DFT results

r²SCAN+rVV10 predicts that R32 Ni3Se2(01-12) on Im-3m V(110), fit 2 has an ideal work of separation of 3.67 J/m2, a minimum distance across the interface d$_{min}$ of 2.37 angstrom and a Φ(Ni$_3$Se$_2$) − Φ(V) of -0.0666 eV.